Simulation summary

| formula | symmetry | method | remark | energy of mixing from TaMo3Se6Te2 and TaMo3S6Te2 in the Cm structure [meV/atom] |
|---|---|---|---|---|
| TaMo₃Se₂S₄Te₂ | Cm | PET-OMAD-S (machine-learned potential) | doubtful: it includes the strain energy of another functional's geometry | -5.359 |